{"compound": "Ba4Sr6PdPt", "space_group": "No. 12", "method": "r²SCAN", "mean distance from Pd to its 6 nearest neighbours [Å]": 3.046, "mean distance from Pt to its 6 nearest neighbours [Å]": 3.002}